Calculated properties

monoclinic Ba1 Rh1 Sb1 in P2₁/c / r2SCAN+rVV10 / states at the Fermi level: 0.25 per eV per atom